## In2PtPd3Te6 (No. 164)
r2SCAN+rVV10 results
interband contribution to ε_2 at 3 eV: 11
interband contribution to ε_2 at 5 eV: 5.1

## delafossite PdCoO2 (No. 166)
r2SCAN+U results
interband contribution to ε_2 at 0.5 eV: 0.00
interband contribution to ε_2 at 0.75 eV: 0.91
interband contribution to ε_2 at 1 eV: 5.0
interband contribution to ε_2 at 1.25 eV: 3.9
interband contribution to ε_2 at 1.5 eV: 7.0
interband contribution to ε_2 at 2 eV: 5.0